Crystal & Functional & Remark & Allen-Feldman thermal conductivity (100 K) [W/(m K)] & Allen-Feldman thermal conductivity (150 K) [W/(m K)] & Allen-Feldman thermal conductivity (200 K) [W/(m K)] & Allen-Feldman thermal conductivity (250 K) [W/(m K)] & Allen-Feldman thermal conductivity (400 K) [W/(m K)] & Allen-Feldman thermal conductivity (500 K) [W/(m K)] \\
\hline
melt-quenched amorphous Ag$_{0.2}$Ge$_{0.19}$Si$_{0.11}$S$_{0.5}$ & r²SCAN+rVV10 & a learned potential made the glass; this method failed its lab check; its conductivities tend to be low & 0.185 & 0.208 & 0.220 & 0.226 & 0.234 & 0.237 \\